DFT results

Ti2SiC [P63/mmc] was studied in r2SCAN, where its net magnetic moment equals 0.00 μB/atom.
Co$_{4}$Ga [P$\bar{1}$] was studied in r2SCAN, where its net magnetic moment equals 1.35 μB/atom.
The (100) surface of Ni5Ge [C2/m] (3.7 Å film) was studied in HSE06 (remark: doubtful: the run may have ended in a false, metastable or unconverged electronic or spin state), where its net magnetic moment equals 0.66 μB/atom.
ZnNiMnTe$_{3}$ [P2$_{1}$/m] was studied in r²SCAN+rVV10, where its net magnetic moment equals 0.57 μB/atom.